- Mg2BaAs2 (Pnma, #62): r2SCAN+rVV10 hole mass (along a) 0.46 m_e, hole mass (along b) 1.2 m_e, hole mass (along c) 1.3 m_e
- MoCaSiO5 (C2/c, #15): r2SCAN+U electron density of states mass 3.9 m_e, effective density of conduction states at 300 K 2e+20 per cm³, distance to the next conduction band of its spin 1.05 eV, hole mass 1.2 m_e, hole density of states mass 8.8 m_e, effective density of valence states at 300 K 6.6e+20 per cm³
- BeZnTe2 (R3m, #160): r2SCAN+rVV10 formation energy -0.5 eV per atom
- Sn2Zn2Sb3P (C2, #5): HSE06 + SOC undoped conductivity over relaxation time (best conducting, 300 K) 3.5e-05 ×10¹⁸ per Ω m s, undoped conductivity over relaxation time (best conducting, 600 K) 0.022 ×10¹⁸ per Ω m s, undoped conductivity over relaxation time (best conducting, 900 K) 0.25 ×10¹⁸ per Ω m s, undoped conductivity over relaxation time (second, 300 K) 2.2e-05 ×10¹⁸ per Ω m s, undoped conductivity over relaxation time (second, 600 K) 0.015 ×10¹⁸ per Ω m s, undoped conductivity over relaxation time (second, 900 K) 0.18 ×10¹⁸ per Ω m s
- Sc6Ge2PS3 (C2/m, #12): r²SCAN volume 19 Å³ per atom
- NiTe2 (nickel ditelluride) (Pnnm, #58): PET-OMat-S (machine-learned potential) lowest optical phonon at the zone centre (negative if imaginary) 74.21 cm⁻¹
- SrGaGeH (P3m1), holes: HSE06 + SOC highest power factor over relaxation time (300 K) 6.0 ×10¹⁰ W/(m K² s), highest power factor over relaxation time (600 K) 21 ×10¹⁰ W/(m K² s), highest power factor over relaxation time (900 K) 44 ×10¹⁰ W/(m K² s)
- Fe12As5 (R32, #155): r2SCAN+rVV10 width of the hyperbolic range of photon energy 0.00 eV, chroma C* 4, lightness L* 78, redness a* 1, yellowness b* 4, least plasma energy over polarisations 1.39 eV
- Hg2CdSeTe2 (C2, #5), substitutional Al on the Cd site (AlCd), 1 in 4: vdW-DF-cx calculated widest gap near the Fermi level 0.495 eV, calculated gap between filled and empty levels 0.000 eV
- Sr2Au2GeSi (P4mm): GGA-PBEsol lowest optical phonon at the zone centre (negative if imaginary) 40.28 cm⁻¹, resistivity from phonons at 300 K (in the basal plane) 61.76 μΩ cm, resistivity from phonons at 300 K (along c) 216.5 μΩ cm, electron-phonon coupling constant λ 0.887, electrons' mean free path at 300 K 2.527 nm
- Zr4GaC3 (P63/mmc), (0001) surface: r²SCAN surface energy 2.1 J/m²
- In2UBr6 (P21/c): HSE calculated least direct gap 2.68 eV